## Bi7Se11 (bismuth selenide) (R-3m)
optB88-vdW results
volume of the conventional unit cell (hexagonal axes): 1600 Å³
number of formula units Z: 3

## Cd2HgSe2Te (P3m1)
r2SCAN results
unit cell volume: 186.2 Å³
number of formula units Z: 1

## Gd2Mn2O7 (gadolinium manganese oxide) (Fd-3m)
r²SCAN+U results
volume of the conventional unit cell (88 atoms): 1002 Å³
volume per atom: 11.39 Å³

## magnesite (MgCO3) (R-3c)
BEEF-vdW results
unit cell volume (hexagonal axes, 30 atoms): 293.1 Å³